{"compound": "Ac₃Cu₂CmO₈", "space_group": "P4mm, #99", "method": "r2SCAN+U", "density of states at the Fermi energy [per eV per atom]": 0.20}